According to MACE-MPA-0+D3(BJ) (machine-learned potential), ordered W0.2Mo0.8S0.8Se1.2 (space group Cm, #8) has a conventional cell volume (30 atoms) of 574.1 Å³. At the PBEsol level, Ga2Ge2O7 (space group C2/m) shows a conventional cell volume (22 atoms) of 249.9 Å³. According to r2SCAN+U, Fe2Zn7O10 (space group R3m, #160) has a conventional cell volume (hexagonal axes, 57 atoms) of 657.2 Å³. According to r2SCAN, Rb2NbO6As (space group C2221, #20) has a conventional cell volume of 708.8 Å³ and a number of formula units Z of 4. According to r2SCAN+rVV10, Ca4P2O (space group I4/mmm) has a conventional cell volume (Z = 2) of 299.9 Å³. At the r2SCAN level, ThV2O9Se (space group Pbcm, #57) shows a conventional cell volume (52 atoms) of 714.0 Å³ and a volume per atom of 13.73 Å³. According to r2SCAN, NbCu3SeS3 (space group R3m, #160) has a conventional cell volume (hexagonal axes) of 506.9 Å³, a number of atoms in the cell of 24 and a volume per atom of 21.12 Å³. According to PBEsol, Ga4Mn (space group Pnnm, #58) (remark: not the ground state) has a conventional cell volume of 171.0 Å³ and a number of atoms in the cell of 10. According to PBEsol, NiCo2Fe2 (space group R3m, #160) has a conventional cell volume (hexagonal axes, Z = 3) of 160.8 Å³ and a volume per atom of 10.72 Å³. According to PET-OMAD-S (machine-learned potential), LiMgTeI (space group P3m1) has a conventional cell volume of 118.8 Å³ and a number of formula units Z of 1. According to r2SCAN, Nb8Re (space group I4/mmm) has a conventional cell volume of 315.9 Å³, a number of formula units Z of 2 and a volume per atom of 17.55 Å³. At the r2SCAN+D4 level, Bi2TeO6 (space group Cmce, #64) shows a conventional cell volume (Z = 4) of 478.1 Å³. At the r2SCAN level, SnCdCu2Se3S (space group Cm, #8) shows a conventional cell volume (16 atoms) of 378.2 Å³. At the r2SCAN level, Rh2Ir2Pd (space group I4/mmm) shows a conventional cell volume (10 atoms) of 141.5 Å³ and a volume per atom of 14.15 Å³. At the AM05 level, Zn5HgSe2Te4 (space group P3m1, #156) shows a conventional cell volume of 329.0 Å³ and a number of formula units Z of 1. At the r2SCAN+SOC level, LaSr2LiSe4 (space group P2/m, #10) shows a conventional cell volume of 230.4 Å³, a number of atoms in the cell of 8 and a volume per atom of 28.81 Å³.